{"formula": "Nd5SbTe4", "sg": "I4/m", "xc": "r2SCAN+rVV10", "heat of formation [eV per atom]": -1.7}
{"formula": "barium lead fluoride BaPb2F6", "sg": "P-3m1", "xc": "r2SCAN+rVV10", "heat of formation [eV per atom]": -3.1}